MgVN2 in P2/c, No. 13; r2SCAN shifted to the HSE06 gap; n (λ = 589 nm, E nearly ⊥ bc) 3.17; index of refraction along b at a wavelength of 589 nm 4.03; n at 589 nm along the indicatrix axis 7° from the crystallographic c axis 7.26
SrYbF5 in C2/c, No. 15; r2SCAN shifted to the HSE06 gap; refractive index at 589 nm for light polarized at 41° to a 1.46; n at 589 nm along the indicatrix axis 44° from the crystallographic c axis 1.47; index of refraction along b at a wavelength of 589 nm 1.48